When Sc3IrSi3 [Pnma] is calculated with r²SCAN, the mean atoms-in-molecules (AIM) basin volume for Sc is 11.3 Å3, the mean atoms-in-molecules (AIM) basin volume for Ir is 26.1 Å3 and the mean atoms-in-molecules (AIM) basin volume for Si is 19.7 Å3.
When BiBS3O12 [C2/c] is calculated with r²SCAN, the mean atoms-in-molecules (AIM) basin volume for Bi is 16.5 Å3, the mean atoms-in-molecules (AIM) basin volume for B is 1.1 Å3, the mean atoms-in-molecules (AIM) basin volume for S is 3.4 Å3 and the mean atoms-in-molecules (AIM) basin volume for O is 15.0 Å3.
We ran r²SCAN on Ca2Pd6P [C2/m] and found that its mean atoms-in-molecules (AIM) basin volume for Ca is 12.6 Å3, its mean atoms-in-molecules (AIM) basin volume for Pd is 19.6 Å3 and its mean atoms-in-molecules (AIM) basin volume for P is 13.6 Å3.
We ran r2SCAN+rVV10 on C4H16Cl6N2Ti [Pnnm] and found that its mean atoms-in-molecules (AIM) basin volume for N is 10.2 Å3, its mean atoms-in-molecules (AIM) basin volume for H is 5.4 Å3, its mean atoms-in-molecules (AIM) basin volume for Ti is 8.2 Å3, its mean atoms-in-molecules (AIM) basin volume for C is 9.7 Å3 and its mean atoms-in-molecules (AIM) basin volume for Cl is 31.3 Å3.
We ran r²SCAN on LaMgIr4 [F-43m] and found that its mean atoms-in-molecules (AIM) basin volume for La is 18.6 Å3, its mean atoms-in-molecules (AIM) basin volume for Mg is 6.2 Å3 and its mean atoms-in-molecules (AIM) basin volume for Ir is 20.6 Å3.
When C12H36AlCl3O6S6 [R-3] is calculated with r2SCAN+rVV10, the mean atoms-in-molecules (AIM) basin volume for Al is 3.2 Å3, the mean atoms-in-molecules (AIM) basin volume for H is 6.1 Å3, the mean atoms-in-molecules (AIM) basin volume for C is 11.0 Å3, the mean atoms-in-molecules (AIM) basin volume for O is 15.3 Å3, the mean atoms-in-molecules (AIM) basin volume for S is 16.6 Å3 and the mean atoms-in-molecules (AIM) basin volume for Cl is 36.4 Å3.
We ran r²SCAN on LaNiPdGa2 [P4/nmm] and found that its mean atoms-in-molecules (AIM) basin volume for La is 21.6 Å3, its mean atoms-in-molecules (AIM) basin volume for Ni is 15.9 Å3, its mean atoms-in-molecules (AIM) basin volume for Pd is 22.4 Å3 and its mean atoms-in-molecules (AIM) basin volume for Ga is 16.4 Å3.
We ran r²SCAN on Ta6Cr5Ru [Immm] and found that its mean atoms-in-molecules (AIM) basin volume for Ta is 15.7 Å3, its mean atoms-in-molecules (AIM) basin volume for Cr is 13.2 Å3 and its mean atoms-in-molecules (AIM) basin volume for Ru is 19.2 Å3.
When ZnAl2S4 [Pm] is calculated with r²SCAN, the mean atoms-in-molecules (AIM) basin volume for Zn is 13.0 Å3, the mean atoms-in-molecules (AIM) basin volume for Al is 5.3 Å3 and the mean atoms-in-molecules (AIM) basin volume for S is 30.7 Å3.
When Y6SbTe2Se3 [C2/m] is calculated with r2SCAN+rVV10, the mean atoms-in-molecules (AIM) basin volume for Y is 16.6 Å3, the mean atoms-in-molecules (AIM) basin volume for Sb is 40.4 Å3, the mean atoms-in-molecules (AIM) basin volume for Te is 39.8 Å3 and the mean atoms-in-molecules (AIM) basin volume for Se is 32.1 Å3.
We ran r²SCAN on Zr5Si2Sb2 [Cmce] and found that its mean atoms-in-molecules (AIM) basin volume for Zr is 15.9 Å3, its mean atoms-in-molecules (AIM) basin volume for Si is 22.6 Å3 and its mean atoms-in-molecules (AIM) basin volume for Sb is 31.7 Å3.
We ran r²SCAN on KTaWO6 [Ima2] and found that its mean atoms-in-molecules (AIM) basin volume for K is 21.9 Å3, its mean atoms-in-molecules (AIM) basin volume for Ta is 8.9 Å3, its mean atoms-in-molecules (AIM) basin volume for W is 9.0 Å3 and its mean atoms-in-molecules (AIM) basin volume for O is 15.3 Å3.